DFT results

crystal  space group  system  method  remark  result
Gd3Au3Sb4  No. 220  -  r²SCAN+rVV10  -  net spin moment 0.0 μB per atom
Np2AsSe  No. 123  -  r2SCAN  -  net spin moment 2.1 μB per atom
V3W3Mo2  No. 71  -  r2SCAN  -  absorption cross section per unit volume of a small sphere in water from 400 to 700 nm 11 μm²/μm³; absorption cross section per unit volume of a small sphere in water from 700 to 1350 nm 4.0 μm²/μm³
PuIr3B2  P6/mmm  +0.8% biaxial strain in the (0001) plane  PBEsol  -  density of states within about 0.2 eV of the Fermi energy 1.042 states/eV per atom; degree of spin polarisation around E_F 89.85 %; largest on-site spin moment 4.805 μ_B; strain energy per atom 2.301 meV per atom; mean in-plane stress σ_∥ (positive = tensile) 3.481 GPa
CsTl2FeF6  No. 14  -  r²SCAN+U  -  volume per atom 20 Å^3/atom
Sc5Mo2C7  Cmmm  -  r2SCAN  -  elastic constant C44 123 GPa; elastic constant C55 55.5 GPa; elastic constant C66 87.9 GPa
Sc2HfSe6  P-31m  -  r²SCAN+rVV10  -  plasma energy (minimum over polarisation directions) 2.92 eV; median-to-maximum ratio of the plasma frequencies along the three principal axes 1; fraction of incident solar radiation absorbed by a flat surface 61 %; light transmittance τ_v of a layer of thickness 200 nm under daylight illumination 6 %; −ε_1/ε_2 at 555 nm 0.00; reflectivity at 555 nm 20 %
TlCdSbCl6  P312  neutral H interstitial, 27-atom cell  TASK  -  total spin magnetic moment of the cell 1 μ_B; largest on-site spin moment 0.412 μ_B
In0.5Ga0.5As0.25P0.75/Ge heterojunction (substrate: GaAs(110))  -  -  HSE06 + SOC  this method failed a lab check: barrier for electrons  conduction band lineup (Ge measured from In0.5Ga0.5As0.25P0.75) -0.136 eV
C17H16O2  No. 2  -  r²SCAN+rVV10  -  convex hull distance ΔE_hull 162 meV per atom; cohesive energy 5.11 eV/atom; density ρ 1.35 g cm⁻³
Rb2PbSbH  No. 11  -  r²SCAN+rVV10  -  convex hull distance ΔE_hull 68 meV per atom; cohesive energy 2.28 eV/atom; density ρ 4.30 g cm⁻³; SOC-corrected formation energy -0.297 eV/atom
FePt3O8  No. 186  T = 300 K  r2SCAN  -  lattice thermal conductivity along the a axis 24 W/m·K; b-direction phonon thermal conductivity k_ph 24 W/m·K; κ_lat (c axis) 9.2 W/m·K
La2Ni2O5  No. 15  -  r²SCAN+U  -  Néel transition temperature 79 K; T_ord (mean field) 130 K; Weiss temperature -52 K; spin wave (SW) bandwidth W_SW 44 meV; maximum spin-wave velocity 13 km/s; slowest magnon speed 9.1 km/s
trigonal BeF2(10-11) on a monoclinic Sc2Si2O7(010) substrate  -  -  r²SCAN+rVV10 with HSE06 band edges  -  valence band lineup (BeF2 measured from Sc2Si2O7) -3.47 eV; conduction band lineup (BeF2 measured from Sc2Si2O7) 1.21 eV
AgHfGeO5  C2/c  -  r2SCAN  has imaginary modes  most imaginary phonon frequency -83 cm-1; highest phonon frequency ω_max 871 cm-1
Ti3Pt4  No. 139  constrained to the Ti3Cu4 lattice  PBEsol  without LO-TO splitting  highest-frequency Γ mode without LO–TO splitting 343 cm-1
BaNb7O9  No. 123  neutral O monovacancy  r2SCAN  -  M_tot(with vacancy) − M_tot(pristine) 0.00 μ_B
Mg2CdSe3  No. 9  -  r2SCAN  -  net spin moment 0.0 μB per atom
ammonium azide  No. 53  -  r²SCAN + SOC  -  spin splitting ΔE_VB 0.00 meV; valence-band spin-splitting coefficient α 0.00 eV Å; conduction-electron spin splitting 0.00 meV; conduction-band spin-splitting coefficient α 0.00 eV Å
CaZnTi2O6  No. 15  electron transport  r²SCAN + SOC  -  thermoelectric power at 600 K and a carrier density of 1e+18 cm⁻³ -787 μV K⁻¹; thermoelectric power at 600 K and a carrier density of 1e+19 cm⁻³ -589 μV K⁻¹; thermoelectric power at 600 K and a carrier density of 1e+20 cm⁻³ -390 μV K⁻¹; thermoelectric power at 600 K and a carrier density of 1e+21 cm⁻³ -188 μV K⁻¹
CuMg2AlSe4  No. 121  -  r²SCAN shifted to the HSE06 gap  -  computed onset–gap separation (E_onset − E_gap) 0.13 eV; E_onset (direct absorption, α = 10/μm) 3.78 eV; direct absorption coefficient at 589 nm 0.00 per μm; ideal solar cell efficiency for a 0.5 μm thick absorber with direct absorption only 6.5 %
In5P4Sb  No. 44  -  PET-MAD-S 1.6 (machine-learned potential)  -  K_0 59 GPa
La10Ga3Sb3  No. 189  -  r2SCAN  -  formation energy from the elements -0.8 eV/atom
Ba2SrFeN3  P21/m  -  r2SCAN  -  volume per atom 21 Å^3/atom
Hf4VBi2  No. 140  -  r2SCAN  -  R(450 nm) 52 %; R(550 nm) 53 %; R(633 nm) 52 %; R(650 nm) 51 %
LaMgCu2Al  No. 119  -  r2SCAN  -  volume per atom 20 Å^3/atom
YGe3  Cmcm  -  PBEsol  -  net spin moment 0.0 μB per atom
RuAl12  Im-3  -  r2SCAN  -  K_0 101 GPa
Na2GaCrF8  No. 65  -  r²SCAN+U  -  net spin moment 0.2 μB per atom
TaTi2Si2C5  No. 156  -  r2SCAN  -  density ρ 5.337 g cm⁻³; mean nearest-neighbor separation 1.952 angstrom; lattice constant a 3.241 angstrom; c lattice constant 13.44 angstrom; average nearest-neighbor distance at the 4-coordinate Ta site 2.052 angstrom
RbTlUO4  No. 107  -  r2SCAN  -  convex hull distance ΔE_hull 7 meV per atom; cohesive energy 5.37 eV/atom; density ρ 7.32 g cm⁻³; SOC-corrected formation energy -2.561 eV/atom
Al3CrO6  Pc  at 300 K  r²SCAN+U  -  wavenumber below which modes carry 50% of the heat in a polycrystal with 100 nm grains 170 cm-1; wavenumber below which modes carry 90% of the heat in a polycrystal with 100 nm grains 356 cm-1